DFT results

When Rb2I6BrCl (space group P-1) is calculated with r2SCAN+rVV10, the density is 4.08 g/cm³ and the cohesive energy is 2.10 eV/atom.

When Ni₂Sc₃Te₂ (space group P3̄m1) is calculated with r²SCAN, the density is 5.71 g/cm³, the energy above competing phases is 65 meV/atom, the cohesive energy is 4.61 eV/atom and the states at Fermi level is 0.69 per eV per atom.

We ran GGA-PBE on half-Heusler CoNbSb and found that its density is 8.53 g/cm³, its cohesive energy is 5.11 eV/atom and its states at Fermi level is 1.48 per eV per atom. Experimentally, it has a density of 8.853 g/cm³ (half-Heusler, polycrystal, from lattice constant, hot pressed at 1000 C, X-ray density).

We ran GGA-PBE on Cs3AsO4 (space group Pmmn) and found that its density is 4.52 g/cm³, its energy above competing phases is 10 meV/atom and its cohesive energy is 3.86 eV/atom.

We ran r²SCAN on BaSiZn (space group I4₁md) and found that its density is 4.81 g/cm³, its energy above competing phases is 92 meV/atom, its cohesive energy is 3.10 eV/atom and its states at Fermi level is 0.13 per eV per atom.

We ran r²SCAN on Mg₂O₁₂Rb₂W₃ (space group P2₁3) and found that its density is 5.04 g/cm³, its energy above competing phases is 12 meV/atom and its cohesive energy is 5.85 eV/atom.

We ran r2SCAN+rVV10 on hafnium oxysulfide (HfOS) (space group P2₁3) and found that its density is 8.29 g/cm³, its energy above competing phases is -19 meV/atom and its cohesive energy is 7.06 eV/atom.

When Pb₂Sn₃Te₅ (space group R3̄m) is calculated with r²SCAN, the density is 7.00 g/cm³, the energy above competing phases is 6 meV/atom and the cohesive energy is 3.03 eV/atom.

We ran r2SCAN+rVV10 on Cs₂LiO₄V (space group Cmc2₁) and found that its density is 4.38 g/cm³, its energy above competing phases is -27 meV/atom and its cohesive energy is 4.93 eV/atom.

We ran r²SCAN on GaIr₂Pa (space group Pmma) and found that its density is 15.23 g/cm³, its energy above competing phases is 93 meV/atom, its cohesive energy is 6.63 eV/atom and its states at Fermi level is 0.58 per eV per atom.

We ran r2SCAN+rVV10 on Bi₄KPd₃ (space group P3̄m1) and found that its density is 9.33 g/cm³, its energy above competing phases is 35 meV/atom, its cohesive energy is 3.37 eV/atom and its states at Fermi level is 0.42 per eV per atom.

We ran GGA-PBE on MgBe2As2 (space group P-3m1) and found that its density is 3.97 g/cm³, its energy above competing phases is -51 meV/atom and its cohesive energy is 3.31 eV/atom.

We ran GGA-PBEsol on Mg2Si (space group Fm-3m) (-1.5% uniaxial strain along [110]) and found that its density is 2.037 g/cm³, its mean distance to the nearest neighbour is 2.716 Å, its shortest distance from Mg to its first shell of neighbours is 2.716 Å, its longest distance from Mg to its first shell of neighbours is 2.741 Å and its mean transverse strain is 0.280 %. Experimentally, unstrained Mg2Si (Fm-3m) has a density of 1.94 g/cm³ (300 K).

We ran GGA-PBEsol on AsPtS (space group P2₁3) and found that its density is 9.59 g/cm³ and its states at Fermi level is 0.55 per eV per atom.

We ran r²SCAN on FLa₂N (space group R3̄m) and found that its density is 7.00 g/cm³, its energy above competing phases is 60 meV/atom and its states at Fermi level is 0.31 per eV per atom.

When potassium manganese chloride (KMnCl₃) (space group P4/mbm) is calculated with r²SCAN, the density is 2.71 g/cm³, the energy above competing phases is -10 meV/atom and the cohesive energy is 3.49 eV/atom. In experiments on KMnCl3 (tetragonal perovskite), the density is 2.67 g/cm³ (flotation in toluene).

We ran r²SCAN on Co₂Rb₅S₅ (space group P2₁/m) and found that its density is 3.05 g/cm³, its energy above competing phases is 87 meV/atom and its cohesive energy is 3.29 eV/atom.

We ran r²SCAN on AsTeZr (space group Immm) and found that its density is 7.06 g/cm³, its energy above competing phases is 11 meV/atom, its cohesive energy is 4.61 eV/atom and its states at Fermi level is 0.10 per eV per atom.

When VMoO5 (space group P4/n) is calculated with r2SCAN+U+rVV10, the density is 4.29 g/cm³ and the energy above competing phases is -16 meV/atom.

We ran r²SCAN on Gd₃NiRh₂Sn₃ (space group P6̄2m) and found that its density is 9.67 g/cm³, its energy above competing phases is -4 meV/atom, its cohesive energy is 4.98 eV/atom and its states at Fermi level is 0.51 per eV per atom.

When SrMg2Bi2 (space group P-3m1) is calculated with GGA-PBE, the density is 5.63 g/cm³, the energy above competing phases is -144 meV/atom and the cohesive energy is 2.53 eV/atom.

We ran r²SCAN on KPt3B2 (space group P6/mmm) and found that its density is 12.21 g/cm³, its cohesive energy is 5.36 eV/atom and its states at Fermi level is 0.22 per eV per atom.

When Li₂NiO₄Ti (space group Imma) is calculated with GGA-PBE, the density is 4.27 g/cm³, the energy above competing phases is 84 meV/atom and the cohesive energy is 5.32 eV/atom.

We ran r2SCAN+rVV10 on scandium trifluoride (ScF₃) (space group P6₃/mmc) and found that its density is 2.79 g/cm³, its energy above competing phases is 303 meV/atom and its cohesive energy is 5.70 eV/atom. In the lab, ScF3 (Pm-3m) shows a density of 2.53 g/cm³ (293 K) and a cohesive energy of 5.86 eV per atom (heats of formation).